When ε-iron monosilicide is calculated with hybrid DFT (HSE06), the unit cell volume (Z = 4) is 84.20 Å³. When metatelluric acid (space group Pc) is calculated with r2SCAN+rVV10, the unit cell volume is 133.1 Å³ and the number of formula units Z is 2. We ran r2SCAN+rVV10 on CuZnAuSnS4 (space group I-4) and found that its unit cell volume is 333.4 Å³ and its number of atoms in the cell is 16. We ran DFT (r2SCAN) on Pr2GeS (space group R-3m) and found that its unit cell volume (hexagonal axes) is 324.8 Å³ and its number of atoms in the cell is 12. We ran PBE0 on Ba16Hf7TiO32 (space group P4/mmm) and found that its unit cell volume is 922.9 Å³ and its number of atoms in the cell is 56. When Ti2PtNiSi2 (space group P2_1/m) is calculated with DFT-PBEsol, the unit cell volume (12 atoms) is 164.2 Å³. When Au2In (space group P63/mmc) is calculated with DFT (r2SCAN), the unit cell volume is 114.6 Å³, the number of formula units Z is 2 and the volume per atom is 19.10 Å³. We ran DFT (r2SCAN) on Cu8Bi (space group P-1) and found that its unit cell volume is 1026 Å³ and its number of formula units Z is 8.